According to EAM (force field), AuTa2 (#129) (remark: doubtful: it relaxed to a cell whose proportions differ from the given one's by over 8%) has a lowest optical phonon frequency at Γ (imaginary shown as negative) of 61.97 1/cm.
At the r²SCAN+rVV10 level, a configurationally random alloy of SiSe0.5S1.5 (#72) shows a mean nearest-neighbour Si–S distance of 2.14 Å and a mean nearest-neighbour Si–Se distance of 2.27 Å.